Calculated properties

Sm$_{2}$Tl intermetallic [Pmmn, no. 59] | r2SCAN (remark: 4f moments left out) | fractional change in magnetic moment per fractional change in volume 0.23 | B 52.7 GPa